Simulation summary

Task: estimate the DFT-PBEsol result for ordered CdS0.5Se0.5 (P-4m2) (+2% [001] uniaxial strain).
Answer: lowest zone-center optical phonon frequency (negative if imaginary) 48.42 1/cm, average κ_L at room temperature 9.333 W m⁻¹ K⁻¹, in-plane (⊥ c) lattice thermal conductivity at room temperature 9.334 W m⁻¹ K⁻¹, κ_ph ∥ c at room temperature 9.331 W m⁻¹ K⁻¹ and average κ_L at room temperature (isotopically pure) 9.618 W m⁻¹ K⁻¹

Q: What does PET-OMAD-S (machine-learned potential) give for ordered Mg0.5Zn0.5O (R-3m)?
A: The lowest zone-center optical phonon frequency (negative if imaginary) is 173.9 1/cm.

Task: estimate the DFT-PBEsol result for Na2Te (Fm-3m).
Answer: lowest zone-center optical phonon frequency (negative if imaginary) 136.7 1/cm, average high-frequency dielectric constant 4.397, mean long-wavelength refractive index 2.097 and refractive index difference n_e − n_o 0.000

Task: estimate the DFT-PBE result for AlB2-type HfB2 (P6/mmm).
Answer: lowest zone-center optical phonon frequency (negative if imaginary) 437.9 1/cm

Q: What does DFT-PBEsol give for NbC2 (P6/mmm)?
A: The lowest zone-center optical phonon frequency (negative if imaginary) is -631.6 1/cm.

Task: estimate the DFT-PBEsol result for Ti2VCN2 (P3m1).
Answer: lowest zone-center optical phonon frequency (negative if imaginary) 178.7 1/cm

Q: What does DFT (LDA) give for chalcopyrite LiGaSe2?
A: The lowest zone-center optical phonon frequency (negative if imaginary) is 65.29 1/cm.

Q: What does DFT-PBEsol give for BN (F-43m) (+1.5% uniaxial strain along [110])?
A: The lowest zone-center optical phonon frequency (negative if imaginary) is 1008 1/cm, the average κ_L at room temperature is 800.7 W m⁻¹ K⁻¹ and the average κ_L at room temperature (isotopically pure) is 1681 W m⁻¹ K⁻¹.
Experiment gives unstrained BN (cubic, F-43m) a thermal conductivity of 6 W/(cm K) (300 K).